First-principles data

Bi4Si3O12 [I-43d, no. 220] / revPBE+D3 / cell volume 1094 Å³ / number of formula units Z 4
BaAg2Tl [C2/m, no. 12] / PBEsol / cell volume V 448.0 Å³ / number of atoms in the cell 16
Tl2PdCl6 [Fm-3m] / PBE / cell volume V 1013 Å³ / number of formula units Z 4
Na2P2S6 [P21/m] / r2SCAN / volume of the unit cell 482.0 Å³ / number of atoms in the cell 20
Sn2Pb2SSe2Te [Pmm2, no. 25] / r2SCAN / unit-cell volume 239.6 Å³ / number of formula units Z 1 / volume per atom 29.95 Å³
SrAlZn2Ga [Imm2, no. 44] / r²SCAN+SOC / unit cell volume 202.3 Å³ / number of atoms in the cell 10
ZrTi2Ru [P4/mmm, no. 123] / r²SCAN+rVV10 / volume of the conventional unit cell (4 atoms) 67.93 Å³
CuAlSnS4 [Imma] / r2SCAN / volume of the unit cell (28 atoms) 531.2 Å³ / volume per atom 18.97 Å³
Cs2PbHgCl6 [Fm-3m] / HSE06 / volume of the conventional unit cell 1341 Å³ / number of atoms in the cell 40 / volume per atom 33.53 Å³
Zr6CN2 [P-31m, no. 162] / HISS / volume of the unit cell (9 atoms) 149.2 Å³
ordered Ga0.5Al0.5N [P3m1, no. 156] / LDA / unit-cell volume 42.81 Å³ / number of atoms in the cell 4
SrCa(CO3)2 [Pmc21] / r2SCAN / unit cell volume 246.0 Å³ / number of formula units Z 2
Pb3Se2Te [P2/m] / PET-OMAD-S (machine-learned potential) / unit cell volume (12 atoms) 361.8 Å³
HfWZr2C4 [R-3m, no. 166] / PET-MAD-S 1.6 (machine-learned potential) / volume of the unit cell (hexagonal axes) 291.0 Å³ / number of formula units Z 3
L12 LaPd3 [Pm-3m] / PET-OMAD-S (machine-learned potential) / unit cell volume (4 atoms) 70.39 Å³
InBNAs [Cm, no. 8] / PBE+D3(BJ) / unit cell volume (8 atoms) 136.6 Å³